Simulation summary

## Ba5Er2Al2ZrO13 (No. 194)
r2SCAN results
average QTAIM charge of Ba: 1.57 e
average QTAIM charge of Er: 2.17 e
average QTAIM charge of Al: 2.55 e
average QTAIM charge of Zr: 2.61 e
average QTAIM charge of O: -1.53 e

## Tl2MnF6 (No. 225)
r2SCAN+U results
abs(m_spin) on Mn (SOC): 2.49 μ_B

## C22H17As (P21)
r2SCAN+rVV10 results
electron effective mass m*: 3.00 m_e

## Tm2Ti2O7 (thulium titanate) (No. 227), point defect Ti_i
r2SCAN with HSE06 band edges results
remark: 4f levels left out
trap level Et − Ev (+4/+3): 3.18 eV
trap depth Ec − Et (+4/+3): 1.23 eV
trap level Et − Ev (+3/+2): 3.32 eV
trap depth Ec − Et (+3/+2): 1.09 eV
trap level Et − Ev (-3/-4): 3.63 eV
trap depth Ec − Et (-3/-4): 0.78 eV